{"compound": "Ta8CoSi3", "space_group": "Cmme, orthorhombic", "system": "partner: Cu(111), face: (0 1 0)", "method": "r²SCAN+rVV10", "work of adhesion to Cu(111) by r2SCAN+rVV10 [J/m²]": 4.64, "wetting ratio with Cu(111) by r2SCAN+rVV10": 1.25}